First-principles data

Task: estimate the GGA-PBEsol result for Pd2PtGa2 (C2).
Answer: unit cell volume 304.1 Å³, number of atoms in the cell 20 and volume per atom 15.20 Å³

Task: estimate the HSE result for Mn2RuC6P6 (P-31m) (remark: not the ground state).
Answer: unit cell volume 312.1 Å³ and number of formula units Z 1

Q: What does MACE-MPA-0 (machine-learned potential) give for ordered PbS0.5Se0.5 (C2/m)?
A: The unit cell volume is 459.9 Å³, the number of atoms in the cell is 16 and the volume per atom is 28.74 Å³.

Q: What does r²SCAN give for CrNiSi2 (Pnma)?
A: The conventional cell volume is 200.2 Å³, the number of atoms in the cell is 16 and the volume per atom is 12.51 Å³.

Task: estimate the MACE-MPA-0+D3(BJ) (machine-learned potential) result for Bi3AsSe3 (P2_1/m).
Answer: cell volume V (Z = 2) 407.1 Å³ and volume per atom 29.08 Å³

Q: What does r2SCAN+rVV10 give for Tl2PbPuSe4 (P2/m)?
A: The conventional cell volume is 237.9 Å³ and the number of atoms in the cell is 8.

Q: What does HSE give for CuGaTe2 (Cm)?
A: The unit cell volume (Z = 2) is 222.5 Å³ and the volume per atom is 27.81 Å³.

Q: What does TPSS give for GaAl4As2Bi3 (I-4m2)?
A: The unit-cell volume is 577.2 Å³ and the number of formula units Z is 2.

Task: estimate the GGA-PBEsol result for Cu2Ag3PdSn2 (Pm).
Answer: unit cell volume 130.6 Å³ and number of formula units Z 1

Task: estimate the r²SCAN result for Mn2FeGe (I-4m2).
Answer: unit cell volume 103.8 Å³, number of formula units Z 2 and volume per atom 12.97 Å³

Task: estimate the r²SCAN result for BaCaRuAlO6 (F-43m) (remark: not the ground state).
Answer: unit-cell volume 465.1 Å³ and number of formula units Z 4

Q: What does SevenNet-0+D3(BJ) (machine-learned potential) give for Mg4CdZnO6 (C2/m)?
A: The unit cell volume is 243.2 Å³ and the number of formula units Z is 2.

Task: estimate the r2SCAN+rVV10 result for Cs2CoS2F (P-3m1).
Answer: cell volume V 130.0 Å³, number of formula units Z 1 and volume per atom 21.67 Å³

Task: estimate the LDA result for MgTe (Cmc2_1).
Answer: conventional cell volume (Z = 4) 260.2 Å³ and volume per atom 32.53 Å³

Q: What does r²SCAN give for K5Pt2Au(HSO3)2(SO3)2Cl4 (P1)?
A: The conventional cell volume (30 atoms) is 566.7 Å³.

Q: What does PET-OMAD-S (machine-learned potential) give for CdSnAsBi (R3m)?
A: The cell volume (hexagonal axes) is 386.6 Å³ and the number of formula units Z is 3.

Task: estimate the r²SCAN result for Y2Ge2O7 (P2_1/c).
Answer: unit cell volume 307.6 Å³ and number of formula units Z 2

Q: What does MACE-MPA-0 (machine-learned potential) give for LiAuGe (P6_3/mmc)?
A: The cell volume V (Z = 2) is 102.0 Å³.

Task: estimate the GGA-PBEsol result for ScNbO4 (C2/m).
Answer: cell volume V (Z = 4) 325.7 Å³

Task: estimate the GGA-PBEsol result for HfVB2 (Pmn2_1).
Answer: cell volume V (8 atoms) 86.21 Å³ and volume per atom 10.78 Å³

Task: estimate the GGA-PBE result for Cr3Ge (Pm-3m).
Answer: unit-cell volume (Z = 1) 49.26 Å³ and volume per atom 12.31 Å³

Task: estimate the r²SCAN result for Y3Ge2Si (Cmcm).
Answer: unit cell volume 537.1 Å³, number of atoms in the cell 24 and volume per atom 22.38 Å³

Task: estimate the r2SCAN+U result for MgMnAlO4 (Imma).
Answer: volume of the unit cell (28 atoms) 283.6 Å³

Task: estimate the r²SCAN result for Sr2LuSbO6 (I4/m).
Answer: unit cell volume 274.8 Å³, number of formula units Z 2 and volume per atom 13.74 Å³

Task: estimate the r2SCAN+SOC result for SnSb3 (Pmm2).
Answer: unit cell volume 121.8 Å³ and number of formula units Z 1

Q: What does r²SCAN give for NaH2PO4·H2O (Pna21)?
A: The cell volume is 434.7 Å³, the number of formula units Z is 4 and the volume per atom is 9.880 Å³.

Task: estimate the optB88-vdW result for Ba2MgH6 (Fm-3m).
Answer: cell volume V (Z = 4) 531.9 Å³ and volume per atom 14.77 Å³

Q: What does BEEF-vdW give for Ba4Au3Ge20 (Pm-3n)?
A: The unit-cell volume (Z = 2) is 1352 Å³ and the volume per atom is 25.04 Å³.

Task: estimate the PET-OMat-S+D3(BJ) (machine-learned potential) result for Cs3Cl2Br (P-3m1).
Answer: volume of the unit cell (Z = 1) 265.6 Å³ and volume per atom 44.27 Å³

Task: estimate the r²SCAN result for Mo2RhCu (P4mm).
Answer: unit-cell volume (4 atoms) 57.06 Å³

Q: What does MACE-MPA-0 (machine-learned potential) give for Ti8Ni2CuAg (I4/mmm)?
A: The cell volume (24 atoms) is 373.2 Å³.

Task: estimate the r²SCAN result for PdHg (P6_3/mmc).
Answer: unit cell volume (Z = 2) 82.32 Å³